Calculated properties

## skutterudite CoP3
r²SCAN results
B/G: 1.21
longitudinal elastic wave velocity (vl): 8.65 km/s
speed of sound (transverse waves): 5.43 km/s
average acoustic velocity: 5.98 km/s
ΘD: 735 K
lower limit of lattice thermal conductivity: 1.9 W/mK

## Mg2MoO4 (magnesium molybdenum oxide) (P4122)
r²SCAN+U results
B/G: 2.30
longitudinal elastic wave velocity (vl): 7.37 km/s
speed of sound (transverse waves): 3.86 km/s
average acoustic velocity: 4.32 km/s
ΘD: 574 K
lower limit of lattice thermal conductivity: 1.7 W/mK

## VZnO3F (P21/m)
r²SCAN results
B/G: 3.05
longitudinal elastic wave velocity (vl): 6.33 km/s
speed of sound (transverse waves): 3.02 km/s
average acoustic velocity: 3.40 km/s
ΘD: 456 K
lower limit of lattice thermal conductivity: 1.4 W/mK

## Hf2CuZn6 intermetallic (P-3m1)
r²SCAN results
remark: metallic, and in good metals electrons carry most of the heat
B/G: 3.79
longitudinal elastic wave velocity (vl): 4.02 km/s
speed of sound (transverse waves): 1.78 km/s
average acoustic velocity: 2.01 km/s
ΘD: 240 K
lower limit of lattice thermal conductivity: 0.68 W/mK

## YbPdIn intermetallic (P-62m)
r²SCAN results
remark: metallic, and in good metals electrons carry most of the heat
B/G: 2.97
longitudinal elastic wave velocity (vl): 3.39 km/s
speed of sound (transverse waves): 1.63 km/s
average acoustic velocity: 1.83 km/s
ΘD: 196 K
lower limit of lattice thermal conductivity: 0.47 W/mK

## Ba4Mg3In (P4/mmm)
r²SCAN results
remark: metallic, and in good metals electrons carry most of the heat
B/G: 1.53
longitudinal elastic wave velocity (vl): 3.04 km/s
speed of sound (transverse waves): 1.79 km/s
average acoustic velocity: 1.99 km/s
ΘD: 172 K
lower limit of lattice thermal conductivity: 0.31 W/mK

## FrGa3 (I-4m2)
r²SCAN results
B/G: 1.17
longitudinal elastic wave velocity (vl): 3.31 km/s
speed of sound (transverse waves): 2.09 km/s
average acoustic velocity: 2.30 km/s
ΘD: 229 K
lower limit of lattice thermal conductivity: 0.46 W/mK

## Pt3ZnAl2 intermetallic (P4/mmm)
r²SCAN results
remark: metallic, and in good metals electrons carry most of the heat
B/G: 3.42
longitudinal elastic wave velocity (vl): 4.51 km/s
speed of sound (transverse waves): 2.07 km/s
average acoustic velocity: 2.33 km/s
ΘD: 286 K
lower limit of lattice thermal conductivity: 0.82 W/mK

## SmPdAl intermetallic (Pnma)
r²SCAN results
remark: metallic, and in good metals electrons carry most of the heat
B/G: 3.09
longitudinal elastic wave velocity (vl): 4.27 km/s
speed of sound (transverse waves): 2.03 km/s
average acoustic velocity: 2.28 km/s
ΘD: 248 K
lower limit of lattice thermal conductivity: 0.62 W/mK

## BiCrO3 (bismuth chromium oxide) (R3c)
r²SCAN+U results
B/G: 1.80
longitudinal elastic wave velocity (vl): 5.30 km/s
speed of sound (transverse waves): 2.99 km/s
average acoustic velocity: 3.33 km/s
ΘD: 433 K
lower limit of lattice thermal conductivity: 1.2 W/mK

## BaGeB2S6 (P1)
r²SCAN results
B/G: 1.65
longitudinal elastic wave velocity (vl): 4.97 km/s
speed of sound (transverse waves): 2.88 km/s
average acoustic velocity: 3.20 km/s
ΘD: 351 K
lower limit of lattice thermal conductivity: 0.81 W/mK

## C20H12N2O4Pb (P-1)
r²SCAN+rVV10 results
B/G: 2.89
longitudinal elastic wave velocity (vl): 3.04 km/s
speed of sound (transverse waves): 1.48 km/s
average acoustic velocity: 1.66 km/s
ΘD: 225 K
lower limit of lattice thermal conductivity: 0.69 W/mK